r2SCAN gives CoFe2S3 (space group Pmmn) a unit cell volume of 228.4 Å³, a number of formula units Z of 2 and a volume per atom of 19.03 Å³.